Simulation summary

A (0001) slab of ScGa2Al in #164 (slab: large) was studied in RPBE, where its ΔE_H (RPBE) equals 0.10 eV, its CO adsorption energy using the revised PBE functional of Hammer, Hansen and Nørskov equals -0.75 eV and its H adsorption energy minus CO adsorption energy (RPBE) equals 0.85 eV.

Within RPBE, the (010) surface of Y6RhTe5 in C2/m (slab: large) is found to have a ΔE_H (RPBE) of -0.62 eV, a CH3 adsorption energy using the revised PBE functional of Hammer, Hansen and Nørskov of 0.08 eV and a H adsorption energy minus CH3 adsorption energy (RPBE) of -0.70 eV.

Within RPBE, the (210) surface of LuPdGa in Pnma is found to have a ΔE_H (RPBE) of -0.43 eV.

Within RPBE, a (001) slab of Ni2VPb in #25 (slab: large) is found to have a ΔE_H (RPBE) of -0.18 eV, an OH adsorption energy using the revised PBE functional of Hammer, Hansen and Nørskov of 0.78 eV and a H adsorption energy minus OH adsorption energy (RPBE) of -0.96 eV.